{"compound": "CrCu3", "space_group": "I4/mmm, tetragonal", "method": "SevenNet-l3i5 (machine-learned potential)", "remark": "not the ground state", "bulk modulus [GPa]": 126}
{"compound": "Zr6PtZn", "space_group": "I4/mmm, tetragonal", "method": "r2SCAN meta-GGA", "bulk modulus [GPa]": 113}
{"compound": "Zr4Ru2Rh", "space_group": "R-3m, rhombohedral", "method": "r2SCAN meta-GGA", "bulk modulus [GPa]": 154}
{"compound": "Y6IrO12", "space_group": "R-3, rhombohedral", "method": "r2SCAN meta-GGA", "bulk modulus [GPa]": 155}